Computed values

We ran PET-OMat on YbCuAs (P6₃/mmc, hexagonal) and found that its (∂P/∂T)_V at 300 K (MLIP) is 0.99 MPa/K.